Simulation summary

Au3In in Pmmn, (010) surface, ending in half a plane of AuIn over 2 Au; r2SCAN; outward relaxation of surface In atoms relative to the slab center: -0.18 angstrom; outward relaxation of surface Au atoms relative to the slab center: -0.30 angstrom
Tl4S3 in P2_1/c, (100) facet, top layer S, then 2 Tl; r2SCAN+rVV10; outward relaxation of surface S atoms relative to the slab center: -0.06 angstrom
BaMn2As2 (barium manganese arsenide) in I4/mmm, (103) facet, top layer Mn, then As; r2SCAN; outward relaxation of surface Mn atoms relative to the slab center: -0.19 angstrom
TaW3 in Cmcm, (010) facet, top layer TaW3, then TaW3; r2SCAN; outward relaxation of surface Ta atoms relative to the slab center: 0.00 angstrom; outward relaxation of surface W atoms relative to the slab center: -0.08 angstrom
Sc4TiN4 in I4/m, (101) surface, ending in Sc over N, Sc and N; r2SCAN; outward relaxation of surface Sc atoms relative to the slab center: -0.11 angstrom
Sr2GeSe2S2 in Ama2, (110) facet, top layer Se, then S; r2SCAN+rVV10; outward relaxation of surface Se atoms relative to the slab center: -0.08 angstrom
ordered GaSb0.5P0.5 in I-42d, (110) facet, top layer Ga, then SbP; r2SCAN; outward relaxation of surface Ga atoms relative to the slab center: -0.53 angstrom
KGdGeS4 in P2_1, (10-1) facet, top layer Gd, then S; r2SCAN+rVV10; outward relaxation of surface Gd atoms relative to the slab center: -0.44 angstrom